{"formula": "intermetallic Sc4MgCuGa2", "sg": "R-3m", "xc": "r2SCAN", "mean Bader effective charge QB of Sc [e]": 1.36, "mean Bader effective charge QB of Mg [e]": 1.20, "mean Bader effective charge QB of Cu [e]": -1.61, "mean Bader effective charge QB of Ga [e]": -2.52}
{"formula": "CaPdO3", "sg": "P63mc", "xc": "HSE06", "cell length a [Å]": 5.465, "cell parameter along the c axis [Å]": 5.287, "ρ_calc [g cm⁻³]": 4.723, "mean nearest-neighbour (NN) spacing [Å]": 2.030}
{"formula": "SrMgAg2Zn2", "sg": "P-3m1", "case": "(11-20) surface, 4.5 Å film", "xc": "HSE06", "remark": "doubtful: it includes the strain energy of another functional's geometry", "surface energy σ [J/m²]": 0.78}
{"formula": "intermetallic LaYNiCu", "sg": "Amm2", "xc": "PBEsol+DMFT", "largest lasting magnetic moment of any d shell in the paramagnetic regime [Bohr magnetons]": 0.012, "maximum instantaneous local moment of a d shell [Bohr magnetons]": 1.002, "quasiparticle mass renormalization": 1.051}